{"formula": "YAlGe", "sg": "Cmcm", "xc": "DFT-PBEsol", "volume of the unit cell (12 atoms) [Å³]": 238.1, "volume per atom [Å³]": 19.84}